First-principles data

According to a dielectric-dependent hybrid with spin–orbit coupling, a KNbO3/KTaO3 heterostructure, strained to KTaO3 (001) has a VBO (KNbO3 − KTaO3) of 0.210 eV, a calculated band gap E_g of KNbO3 of 2.90 eV and a calculated band gap E_g of KTaO3 of 3.78 eV.
At the HSE06 with spin–orbit coupling level, an AlN/In0.0625Ga0.9375N heterostructure, strained to GaN (0001) (remark: this method failed a lab check: barrier for holes) shows a VBO (AlN − In0.0625Ga0.9375N) of -0.576 eV.
At the HSE06 with spin–orbit coupling level, Cd0.8125Mg0.1875S0.8125Se0.1875/In0.25Al0.625Ga0.125As0.8125Sb0.1875 on InP(110) shows a VBO (Cd0.8125Mg0.1875S0.8125Se0.1875 − In0.25Al0.625Ga0.125As0.8125Sb0.1875) of -1.522 eV, a calculated band gap E_g of Cd0.8125Mg0.1875S0.8125Se0.1875 of 2.265 eV and a calculated band gap E_g of In0.25Al0.625Ga0.125As0.8125Sb0.1875 of 1.455 eV.
According to HSE06 with spin–orbit coupling, an Al0.375Ga0.625N/AlN heterostructure, strained to AlN (0001) (remark: this method failed a lab check: barrier for holes) has a VBO (Al0.375Ga0.625N − AlN) of 0.536 eV.
According to HSE06 with spin–orbit coupling, In0.0625Ga0.9375As0.0625P0.5Sb0.4375/Ge on Ge(110) has a VBO (In0.0625Ga0.9375As0.0625P0.5Sb0.4375 − Ge) of -0.233 eV, a calculated band gap E_g of In0.0625Ga0.9375As0.0625P0.5Sb0.4375 of 1.082 eV and a calculated band gap E_g of Ge of 0.716 eV.
At the HSE06 with spin–orbit coupling level, Zn0.125Cd0.875S0.875Te0.125/InAs0.125P0.875 on InP(110) shows a VBO (Zn0.125Cd0.875S0.875Te0.125 − InAs0.125P0.875) of -0.571 eV, a calculated band gap E_g of Zn0.125Cd0.875S0.875Te0.125 of 1.690 eV and a calculated band gap E_g of InAs0.125P0.875 of 1.244 eV.
At the a dielectric-dependent hybrid with spin–orbit coupling level, a BaSn0.75Ti0.25O3/LaGa0.25Sc0.75O3 heterostructure, strained to LaGa0.25Sc0.75O3 (001) shows a VBO (BaSn0.75Ti0.25O3 − LaGa0.25Sc0.75O3) of -0.202 eV, a calculated band gap E_g of BaSn0.75Ti0.25O3 of 4.642 eV and a calculated band gap E_g of LaGa0.25Sc0.75O3 of 6.390 eV.
According to a dielectric-dependent hybrid with spin–orbit coupling, a Sr0.5Pb0.5SnO3/LaInO3 heterostructure, strained to LaInO3 (001) has a VBO (Sr0.5Pb0.5SnO3 − LaInO3) of 0.360 eV, a calculated band gap E_g of Sr0.5Pb0.5SnO3 of 3.114 eV and a calculated band gap E_g of LaInO3 of 4.780 eV.